Calculated properties

Au<sub>2</sub>Li (#166), spin-orbit: if heavy / the Boltzmann equation for a metal (r²SCAN, scaled by Ziman's formula, with PBEsol's spin-orbit correction) / r2SCAN Ziman electron-phonon resistivity at 77 K, SOC-corrected where applicable 1.25 uOhm cm
milotaite (PdSbSe) / the Boltzmann equation for a metal (r²SCAN, scaled by Ziman's formula, with PBEsol's spin-orbit correction) / r2SCAN Ziman electron-phonon resistivity at 77 K, SOC-corrected where applicable 8.25 uOhm cm
Mo<sub>4</sub>W<sub>2</sub>Ta<sub>3</sub> (#164) / the Boltzmann equation for a metal (r²SCAN, scaled by Ziman's formula, with PBEsol's spin-orbit correction) / r2SCAN Ziman electron-phonon resistivity at 77 K, SOC-corrected where applicable 0.73 uOhm cm
Sn<sub>2</sub>LiTe<sub>3</sub> (#164), spin-orbit: if heavy / the Boltzmann equation for a metal (r²SCAN, scaled by Ziman's formula, with PBEsol's spin-orbit correction) / r2SCAN Ziman electron-phonon resistivity at 77 K, SOC-corrected where applicable 22.25 uOhm cm
Sc<sub>3</sub>Sb<sub>2</sub>S (#164) / the Boltzmann equation for a metal (r²SCAN, scaled by Ziman's formula, with PBEsol's spin-orbit correction) / r2SCAN Ziman electron-phonon resistivity at 77 K, SOC-corrected where applicable 5.53 uOhm cm